- SrIn intermetallic (space group Pmma): DFT-r2SCAN quadrupole coupling size (In) 44.3 MHz, highest NQR line (In) 7.27 MHz
- Pb(AsF₆)F (space group P1̄), (101) surface plane, terminated by F over a half layer of F, a half layer of F, AsF, F and F, from the bulk band edges: DFT-HSE06 surface electron affinity 4.4 eV
- BaSrHgSb₂ (barium strontium mercury antimonide) (space group Cmc2₁): r2SCAN shifted to the HSE06 gap with spin–orbit coupling refractive index at long wavelengths 3.58, electronic permittivity 12.8, refractive index at 589 nm 4.37, birefringence at long wavelengths 0.220, birefringence at 589 nm 0.193, onset of direct absorption at 1 per μm 0.61 eV
- Ge(BF₄)₂ (space group C2): r2SCAN and r2SCAN+rVV10 (remark: signs depend on the cell's orientation) ions' part of the Pockels coefficient (r61) 6.37 pm/V, ions' part of the Pockels coefficient (r41) -5.37 pm/V, ions' part of the Pockels coefficient (r43) 5.35 pm/V, ions' part of the Pockels coefficient (r63) -2.45 pm/V, ions' part of the Pockels coefficient (r32) 1.73 pm/V, ions' part of the Pockels coefficient (r22) 2.00 pm/V
- InB₃P₂As₂ (space group Cm): PET-OMAD-S (machine-learned potential) bulk modulus 112 GPa
- P21/m ZrS3(001) on I41/amd HfSiO4(101): r2SCAN+rVV10 with HSE06 band edges valence offset (film less substrate) 0.16 eV, conduction offset (film less substrate) -5.16 eV
- HoH₃O₃ (space group P6₃/m), neutral Ho vacancy, 28 atoms per supercell, pure elements as reference: SevenNet-l3i5 (machine-learned potential) formation energy 13.2 eV
- Tb₉Sb₅O₅ (space group P4/n): DFT-r2SCAN mean Bader basin volume (Tb) 17.2 Å³, mean Bader basin volume (Sb) 42.1 Å³, mean Bader basin volume (O) 13.6 Å³
- MnCo5Pt6 (space group P2/m): DFT-r2SCAN resistivity times mean free path along worst axis 14.0 ×10⁻¹⁶ Ω m², spin polarisation of current 61 %
- CaV₀.₇₅Rh₀.₂₅O₃ (space group Pnma), substitutionally disordered alloy: r2SCAN+U volume 11 Å³ per atom
- Ta₀.₇₅V₀.₂₅ (space group Im3̄m), substitutionally disordered alloy: DFT-r2SCAN volume 17 Å³ per atom
- ZnCr₂O₆ (zinc chromium oxide) (space group C2/m), T = 300 K: r2SCAN+U lattice thermal conductivity within one 100 nm grain (a) 1.4 W/(m K), lattice thermal conductivity within one 100 nm grain (b) 2.2 W/(m K), lattice thermal conductivity within one 100 nm grain (c) 2.0 W/(m K)
- amorphous Si87Mg13 oxide: r2SCAN+rVV10 (remark: a learned potential made the glass; the cells have voids) Cahill-Pohl minimum thermal conductivity at 300 K 1.0 W/(m K), Cahill-Pohl minimum thermal conductivity at high temperature 1.2 W/(m K), longitudinal speed of sound 5.70 km/s, transverse speed of sound 3.40 km/s
- C₈H₇O₉Tb (space group P1̄): r2SCAN+rVV10 mean Bader basin volume (Tb) 13.2 Å³, mean Bader basin volume (H) 4.0 Å³, mean Bader basin volume (C) 6.2 Å³, mean Bader basin volume (O) 15.0 Å³
- Ba₂ScAlS₅ (barium scandium aluminum sulfide) (space group Cmc2₁): r2SCAN+rVV10 and r2SCAN electron Frohlich coupling 1.92, electron polaron binding 65 meV, electron polaron mass 0.87 m_e, hole Frohlich coupling 3.09, hole polaron binding 109 meV, hole polaron mass 4.3 m_e
- CaAg₃Ge₂ (calcium silver germanide) (space group Immm): DFT-r2SCAN nearest neighbours (Ge–Ge) 2.44 Å, nearest neighbours (Ag–Ge) 2.61 Å, nearest neighbours (Ca–Ag) 3.04 Å
- Ti₂MoGe (titanium molybdenum germanide) (space group P4/mmm): DFT-r2SCAN states at the Fermi level per eV per atom of its element (Ti 3d) 0.62, states at the Fermi level per eV per atom of its element (Mo 4d) 0.29, states at the Fermi level per eV per atom of its element (Ge 4s) 0.014, states at the Fermi level per eV per atom of its element (Ge 4p) 0.19
- RhTe (rhodium telluride) (space group P6₃/mmc): DFT-r2SCAN bulk modulus 135 GPa
- RbSn₂Br₅ (rubidium tin bromide) (space group I4/mcm): r2SCAN+rVV10 (remark: has imaginary modes; without LO-TO splitting) highest zone-center phonon 179 cm⁻¹
- Li4PbFeO6 (space group C2): r2SCAN+U field gradient Vzz (Pb) -15.5 ×10²¹ V/m², field gradient's asymmetry (Pb) 0.63, field gradient Vzz (Fe) -0.52 ×10²¹ V/m², field gradient's asymmetry (Fe) 0.56
- Mn₄OF₆ (space group P4₂/nmc): DFT-HSE06 largest atomic moment 4.19 μB, magnetisation 0.00 T, lead of parallel spins over the best other order -31 meV per magnetic atom
- BiPO₄ (space group P2₁/m), O self-interstitial: DFT-HSE06 (remark: further charges may be stable) transition level above valence band (+1/0) 0.91 eV, transition level below conduction band (+1/0) 4.38 eV, transition level above valence band (0/-2) 2.48 eV, transition level below conduction band (0/-2) 2.81 eV
- C₁₁H₁₂Au₂Cl₈N₂ (space group Ima2): r2SCAN+rVV10 mean Bader basin volume (N) 11.1 Å³, mean Bader basin volume (H) 5.4 Å³, mean Bader basin volume (Au) 20.5 Å³, mean Bader basin volume (C) 10.4 Å³, mean Bader basin volume (Cl) 30.3 Å³
- UTe₂Br₆ (space group P1̄): r2SCAN+rVV10 energy above hull 0.0 meV/atom, cohesive energy 3.22 eV/atom, density 5.15 g/cm³, formation energy with spin-orbit coupling -1.026 eV/atom